B2 TiRu (space group Pm-3m) was studied in GGA-PBE, where its density of states within about 0.2 eV of the Fermi level equals 0.267 states/eV per atom and its mean Fermi velocity equals 6.426 10⁵ m/s.
Within revPBE, hexagonal ReB2 is found to have a density of states within about 0.2 eV of the Fermi level of 0.213 states/eV per atom.